Calculated properties

RbMgFe2Br8 (P1, No. 1) was studied in DFT-HSE06, where its max. abs. magnetic moment per Fe atom (within atomic spheres) equals 3.92 μ_B and its max. abs. magnetic moment per Br atom (within atomic spheres) equals 0.17 μ_B. Within DFT-HSE06, Na2LiPdF6 (P21/c, No. 14) is found to have a max. abs. magnetic moment per Pd atom (within atomic spheres) of 0.62 μ_B and a max. abs. magnetic moment per F atom (within atomic spheres) of 0.11 μ_B. V2OF4 (C2/c) was studied in DFT-HSE06, where its max. abs. magnetic moment per V atom (within atomic spheres) equals 1.46 μ_B and its max. abs. magnetic moment per O atom (within atomic spheres) equals 0.17 μ_B. Ra2LaCu2CoO7 (Pmmm, No. 47) was studied in DFT-HSE06, where its max. abs. magnetic moment per Co atom (within atomic spheres) equals 1.70 μ_B and its max. abs. magnetic moment per Cu atom (within atomic spheres) equals 0.67 μ_B. ZnNiVO4 (Imma) was studied in DFT-HSE06, where its max. abs. magnetic moment per Ni atom (within atomic spheres) equals 1.69 μ_B and its max. abs. magnetic moment per V atom (within atomic spheres) equals 0.82 μ_B. Ac3Cu2RhO9 (C2/m, No. 12) was studied in DFT-HSE06, where its max. abs. magnetic moment per Cu atom (within atomic spheres) equals 0.87 μ_B, its max. abs. magnetic moment per Rh atom (within atomic spheres) equals 0.62 μ_B and its max. abs. magnetic moment per O atom (within atomic spheres) equals 0.31 μ_B. Within DFT-HSE06, Sr4CrTaO8 (Cmmm) is found to have a max. abs. magnetic moment per Cr atom (within atomic spheres) of 2.40 μ_B. Within DFT-HSE06, NaPuVF6 (P-31c, No. 163) is found to have a max. abs. magnetic moment per Pu atom (within atomic spheres) of 4.42 μ_B and a max. abs. magnetic moment per V atom (within atomic spheres) of 2.28 μ_B. Within DFT-HSE06, Rb3Ag2HgF9 (P-3m1, No. 164) is found to have a max. abs. magnetic moment per Ag atom (within atomic spheres) of 0.53 μ_B and a max. abs. magnetic moment per F atom (within atomic spheres) of 0.16 μ_B. Within DFT-HSE06, CuIrO4 (I41md, No. 109) is found to have a max. abs. magnetic moment per Cu atom (within atomic spheres) of 1.03 μ_B, a max. abs. magnetic moment per Ir atom (within atomic spheres) of 0.72 μ_B and a max. abs. magnetic moment per O atom (within atomic spheres) of 0.19 μ_B. Within DFT-HSE06, Rb3VF6 (C2/m) is found to have a max. abs. magnetic moment per V atom (within atomic spheres) of 1.55 μ_B. Within DFT-HSE06, Sr2Pb2CuFeO6 (Pmc21, No. 26) is found to have a max. abs. magnetic moment per Fe atom (within atomic spheres) of 3.91 μ_B.